| crystal | space group | functional | remark | result |
|---|---|---|---|---|
| Mn1 Pt6 Sc4 Ti1 | P-3m1, no. 164 | PET-OMat-S (machine-learned potential) | - | unit-cell volume (Z = 1) 205.6 Å³ |
| Zn5S3Se2 | I-4m2 | PET-OMat-S (machine-learned potential) | - | unit-cell volume 430.4 Å³; number of formula units Z 2 |
| Al1 Ga3 P4 | Cm, no. 8 | PET-OMAD-S (machine-learned potential) | - | unit-cell volume 323.2 Å³; number of formula units Z 2 |
| Mg2 P4 Si1 Sn1 | I-4, no. 82 | DFT-r2SCAN | - | unit-cell volume 366.2 Å³; number of atoms in the cell 16 |
| ZrWNb2 | Fm-3m | DFT-PBEsol | - | unit-cell volume (16 atoms) 283.5 Å³ |
| Ba1 Te2 Tl2 | R-3m, no. 166 | r2SCAN+rVV10 | - | unit-cell volume (hexagonal axes) 572.6 Å³; number of atoms in the cell 15 |
| C3 Hf2 Zr1 | Fmmm, no. 69 | DFT-PBE | - | unit-cell volume 305.2 Å³; number of atoms in the cell 24 |
| W2O3I4 | C2/m | rVV10 | - | unit-cell volume 946.2 Å³; number of atoms in the cell 36 |
| NaCo4F10 | C2/c | r2SCAN+U | - | unit-cell volume (Z = 4) 711.0 Å³ |
| Ba6 Mg1 O2 Pb1 | Fm-3m, no. 225 | DFT (LDA) | - | unit-cell volume (Z = 4) 1246 Å³ |
| Ta2MoSe4Te2 | P3m1 | r2SCAN+rVV10 | - | unit-cell volume (9 atoms) 216.5 Å³ |
| Hg1 Pb3 S5 Sn1 | I4mm, no. 107 | vdW-DF-cx | - | unit-cell volume 501.6 Å³; number of atoms in the cell 20 |
| TiCuGe | Pnma | DFT-r2SCAN | - | unit-cell volume (Z = 4) 172.4 Å³ |
| As1 Ga2 In3 N4 | R3m, no. 160 | PET-OMAD-S (machine-learned potential) | - | unit-cell volume (hexagonal axes) 477.1 Å³; number of atoms in the cell 30 |
| Al3 In1 | Pm-3m, no. 221 | rSCAN | - | unit-cell volume (4 atoms) 73.96 Å³; volume per atom 18.49 Å³ |
| marcasite-type CuSe2 | - | vdW-DF-cx | - | unit-cell volume 115.0 Å³; number of formula units Z 2; volume per atom 19.16 Å³ |
| Ga2 Se2 Te2 Zn1 | C2, no. 5 | r2SCAN+rVV10 | - | unit-cell volume 377.9 Å³; number of formula units Z 2 |
| As1 Ba1 Cs2 Sb1 Sr1 | Pmm2, no. 25 | DFT-PBEsol | - | unit-cell volume 269.8 Å³; number of formula units Z 1; volume per atom 44.96 Å³ |
| A-type Eu2O3 | P-3m1 | DFT-r2SCAN | - | unit-cell volume (Z = 1) 71.70 Å³ |
| Ag2 Ba1 Sb2 | I4/mmm, no. 139 | DFT-r2SCAN | - | unit-cell volume 823.8 Å³; number of formula units Z 6 |
| Mn1 Pd2 Zn1 | Fm-3m, no. 225 | MACE-MPA-0 (machine-learned potential) | - | unit-cell volume 235.4 Å³; number of formula units Z 4 |
| Ge3 S2 Te1 | P-3m1, no. 164 | DFT-PBEsol | - | unit-cell volume (Z = 1) 126.7 Å³ |
| CsIrS2 | R-3m | DFT-r2SCAN | - | unit-cell volume (hexagonal axes, Z = 3) 270.1 Å³; volume per atom 22.51 Å³ |
| Au1 Cu1 Hf1 | I4mm, no. 107 | DFT-r2SCAN | - | unit-cell volume (6 atoms) 100.1 Å³; volume per atom 16.68 Å³ |
| Ca6 H1 N6 Tc2 | R-3, no. 148 | DFT-r2SCAN | - | unit-cell volume (hexagonal axes, Z = 3) 664.2 Å³ |
| Au4 Co3 Cu1 In4 | P2/m, no. 10 | DFT-r2SCAN | - | unit-cell volume (Z = 1) 228.3 Å³; volume per atom 19.03 Å³ |
| Mg1 O3 Zn2 | C222, no. 21 | AM05 | - | unit-cell volume 287.2 Å³; number of formula units Z 4 |
| S5 Se1 Zn6 | P-4m2, no. 115 | PET-OMAD-S+D3(BJ) (machine-learned potential) | - | unit-cell volume (12 atoms) 229.8 Å³ |
| CaAl2SbSe4 | P-3m1 | r2SCAN+rVV10 | - | unit-cell volume 432.0 Å³; number of atoms in the cell 16 |
| Rh1 Ti6 Zn1 | Pm-3, no. 200 | DFT-PBE | - | unit-cell volume (8 atoms) 128.2 Å³ |
| B4 Ce1 | P4/mbm, no. 127 | DFT-PBE | - | unit-cell volume 209.8 Å³; number of formula units Z 4; volume per atom 10.49 Å³ |
| Fe1 O6 Sr2 Ta1 | Fm-3m, no. 225 | DFT-PBEsol | not the ground state | unit-cell volume (Z = 4) 496.9 Å³; volume per atom 12.42 Å³ |